{"compound": "HgPa3", "space_group": "P4/mmm, no. 123", "method": "DFT-r2SCAN", "E_above_hull [meV atom⁻¹]": 0.0, "energy of cohesion [eV per atom]": 4.93, "density of states at the Fermi level [per eV per atom]": 1.69, "Sommerfeld constant without mass enhancement [mJ/(mol K²)]": 15.96, "theoretical density [g cm⁻³]": 15.32, "formation enthalpy with spin-orbit coupling [eV per atom]": -0.060}
{"compound": "Au3Mg3Sr", "space_group": "P63/m, no. 176", "method": "DFT-r2SCAN", "E_above_hull [meV atom⁻¹]": 80, "energy of cohesion [eV per atom]": 3.03, "density of states at the Fermi level [per eV per atom]": 0.28, "Sommerfeld constant without mass enhancement [mJ/(mol K²)]": 4.69, "theoretical density [g cm⁻³]": 7.72, "formation enthalpy with spin-orbit coupling [eV per atom]": -0.577}
{"compound": "Y4Au3Al", "space_group": "Pmm2", "method": "DFT-r2SCAN", "E_above_hull [meV atom⁻¹]": 25, "energy of cohesion [eV per atom]": 4.61, "density of states at the Fermi level [per eV per atom]": 0.73, "Sommerfeld constant without mass enhancement [mJ/(mol K²)]": 13.68, "theoretical density [g cm⁻³]": 8.39, "formation enthalpy with spin-orbit coupling [eV per atom]": -0.850}
{"compound": "GaNi5Te2", "space_group": "I4/mmm, no. 139", "method": "r²SCAN+rVV10", "E_above_hull [meV atom⁻¹]": 0.0, "energy of cohesion [eV per atom]": 4.35, "density of states at the Fermi level [per eV per atom]": 0.36, "Sommerfeld constant without mass enhancement [mJ/(mol K²)]": 6.72, "theoretical density [g cm⁻³]": 7.96, "formation enthalpy with spin-orbit coupling [eV per atom]": -0.276}
{"compound": "Pd3Sr2Ba2", "space_group": "C2/m, no. 12", "method": "DFT-r2SCAN", "E_above_hull [meV atom⁻¹]": 78, "energy of cohesion [eV per atom]": 3.32, "density of states at the Fermi level [per eV per atom]": 0.34, "Sommerfeld constant without mass enhancement [mJ/(mol K²)]": 5.67, "theoretical density [g cm⁻³]": 5.46}
{"compound": "Rh6MnNb", "space_group": "P4/mmm, no. 123", "method": "DFT-r2SCAN", "E_above_hull [meV atom⁻¹]": 3, "energy of cohesion [eV per atom]": 5.69, "density of states at the Fermi level [per eV per atom]": 0.77, "Sommerfeld constant without mass enhancement [mJ/(mol K²)]": 14.48, "theoretical density [g cm⁻³]": 11.23}
{"compound": "Zr3CSe3", "space_group": "P21/m", "method": "DFT-r2SCAN", "E_above_hull [meV atom⁻¹]": 21, "energy of cohesion [eV per atom]": 6.06, "density of states at the Fermi level [per eV per atom]": 0.24, "Sommerfeld constant without mass enhancement [mJ/(mol K²)]": 3.92, "theoretical density [g cm⁻³]": 6.18}
{"compound": "PdV3", "space_group": "Cmmm, no. 65", "method": "DFT-r2SCAN", "E_above_hull [meV atom⁻¹]": 46, "energy of cohesion [eV per atom]": 4.65, "density of states at the Fermi level [per eV per atom]": 0.87, "Sommerfeld constant without mass enhancement [mJ/(mol K²)]": 8.24, "theoretical density [g cm⁻³]": 7.81}
{"compound": "SnRh8Ge2", "space_group": "Immm, no. 71", "method": "DFT-r2SCAN", "E_above_hull [meV atom⁻¹]": 89, "energy of cohesion [eV per atom]": 5.23, "density of states at the Fermi level [per eV per atom]": 0.85, "Sommerfeld constant without mass enhancement [mJ/(mol K²)]": 22.1, "theoretical density [g cm⁻³]": 11.15, "formation enthalpy with spin-orbit coupling [eV per atom]": -0.269}
{"compound": "NiCoTi4As2", "space_group": "Pm, no. 6", "method": "DFT-r2SCAN", "E_above_hull [meV atom⁻¹]": 89, "energy of cohesion [eV per atom]": 4.95, "density of states at the Fermi level [per eV per atom]": 0.59, "Sommerfeld constant without mass enhancement [mJ/(mol K²)]": 11.20, "theoretical density [g cm⁻³]": 6.43}
{"compound": "In2Au9Sr3", "space_group": "Immm, no. 71", "method": "DFT-r2SCAN", "E_above_hull [meV atom⁻¹]": 16, "energy of cohesion [eV per atom]": 3.53, "density of states at the Fermi level [per eV per atom]": 0.34, "Sommerfeld constant without mass enhancement [mJ/(mol K²)]": 11.3, "theoretical density [g cm⁻³]": 11.71, "formation enthalpy with spin-orbit coupling [eV per atom]": -0.598}
{"compound": "Ca6O5F", "space_group": "C2/m, no. 12", "method": "DFT-r2SCAN", "E_above_hull [meV atom⁻¹]": 113, "energy of cohesion [eV per atom]": 5.40, "density of states at the Fermi level [per eV per atom]": 0.18, "Sommerfeld constant without mass enhancement [mJ/(mol K²)]": 5.0, "theoretical density [g cm⁻³]": 3.39}